Computed values

* SrSi (Cmcm): GGA-PBE unit cell volume 221.1 Å³, number of atoms in the cell 8, volume per atom 27.63 Å³